We ran DFT (LDA) on intermetallic Ta2CoAl3 [R-3m] and found that its unit cell volume (hexagonal axes, 18 atoms) is 253.3 Å³.